Simulation summary

DFT-r2SCAN run on CsMgGaF6 (space group Imma, No. 74) finished: electron effective mass m* = 0.55 m0
DFT-HSE06 run on RbPbMn2Cl8 (space group P-3, No. 147) finished: calculated smallest direct band-gap energy E_g,dir = 0.72 eV, calculated E_gap with SO coupling = 0.63 eV
DFT-r2SCAN run on InTa2N2 (space group I4/mmm) finished: ρ_calc = 12.29 g/cm³, signed distance to the hull of all other phases (positive above) = 381 meV atom⁻¹, atomisation energy per atom = 6.28 eV atom⁻¹, density of states at the Fermi energy = 0.56 per eV per atom
r2SCAN with HSE06 band edges run on Al5As3S3 (space group Pmm2, No. 25), nitrogen on the sulfur site, Wyckoff site 2h, x = 0.5, y = 0.34, z = 0.27 (remark: further charges may be stable) finished: zero-phonon energy for electron capture at a centre of charge 0 = 1.67 eV, relaxation energy for electron capture in charge state 0 = 0.76 eV, ⟨ħω⟩ (e⁻ capture, initial q = 0) = 39 meV, lower-bound estimate of the Huang–Rhys parameter S for electron trapping in charge state 0 = 19.8, classical barrier for electron capture by multiphonon emission at a center of charge 0 = 0.27 eV, PL band maximum ħω_max for radiative capture of a CBM electron in charge state 0 = 0.90 eV